molybdenite (MoS₂) in #194, negative charge carriers (e⁻) | PBEsol on HSE06 bands + SOC (remark: The mobility isn't shown to be converged with the carriers' mesh of wavevectors) | conductivity effective mass along a at 300 K: 0.47 m0 | inertial (conductivity) effective mass parallel to c at 300 K: 3.1 m0